At the r²SCAN+rVV10 level, Sc2AlC2 (space group I4/mmm) shows a conventional cell volume (10 atoms) of 136.9 Å³.
According to GGA-PBEsol, orthorhombic Sn3Cu12Sb (space group Fmm2) has a volume of the conventional unit cell of 892.2 Å³, a number of formula units Z of 4 and a volume per atom of 13.94 Å³.
At the PET-OMat-S (machine-learned potential) level, orthorhombic AlRuLa3 (space group Fmmm) shows a unit-cell volume of 1091 Å³ and a number of atoms in the cell of 40.
At the GGA-PBEsol level, HfS2 (space group Fd-3m) shows a volume of the conventional unit cell of 1065 Å³ and a number of formula units Z of 16.
At the B3LYP level, CsCl-type thallous bromide (space group Pm-3m) shows a unit-cell volume of 71.10 Å³ and a number of atoms in the cell of 2.
According to r²SCAN, trigonal Al3Sr3Si2SbO14 (space group P321) has a cell volume of 293.6 Å³ and a number of formula units Z of 1.
At the MACE-MPA-0 (machine-learned potential) level, monoclinic MoCrV8 (space group C2/m) shows a unit cell volume (20 atoms) of 267.3 Å³.
At the r²SCAN level, rhombohedral ScBeZnMgNaSe5 (space group R3m) shows a volume of the conventional unit cell (hexagonal axes, Z = 3) of 675.0 Å³.